Simulation summary

Formula, Symmetry, Theory, Remark, Result
monoclinic Rb₆MnW₂O₁₂, "C2/m, no. 12", r2SCAN+U, the magnetic order is undecided, total magnetic moment 0.00 μB per formula unit
Cr2Te2O9, C2/c, r2SCAN+rVV10, -, total magnetic moment per formula unit 0.00 μB
tetragonal Sc₄HfTiCo₆, "I4/mmm, no. 139", r2SCAN+rVV10, doubtful; another spin order may be lower, total spin moment 2.56 μB per formula unit
triclinic K₂NiC₂₅N(PF₆)F₄, "P1, no. 1", r2SCAN+rVV10, the magnetic order is undecided, magnetic moment 2.26 μB/formula unit
orthorhombic Y₃Sc, "Imm2, no. 44", r²SCAN, -, magnetic moment per formula unit 2.69 μB
rhombohedral RbTbS₂, "R3̄m, no. 166", HSE, other calculations of this phase find no net moment, magnetic moment per formula unit 6.0 μB
tetragonal Hf₃Re₂Ag, "P4/mmm, no. 123", r²SCAN, -, total magnetic moment per formula unit 0.00 μB
SrLaFeO4, P4/nmm, r2SCAN+U, -, magnetic moment 0.00 μB per formula unit